the CaSnTeO6(0001) surface in P-31c (half a plane of Ca termination above 3 O) was studied in r²SCAN, where its occupied surface-state energy referenced to the valence band top equals 0.24 eV and its direction-averaged surface stress (tensile positive) equals -1.4 N/m. Within r²SCAN, the (111) surface of lutetium cadmium sulfide (Lu2CdS4) in Fd-3m (half a plane of Lu termination above Cd) is found to have an occupied surface-state energy referenced to the valence band top of 0.14 eV and a direction-averaged surface stress (tensile positive) of -0.4 N/m. The (10-1) surface of bismuth tantalum oxide (BiTa3O9) in P2_1/m (Bi termination above 2 O) was studied in r²SCAN, where its occupied surface-state energy referenced to the valence band top equals 0.18 eV and its direction-averaged surface stress (tensile positive) equals 1.2 N/m.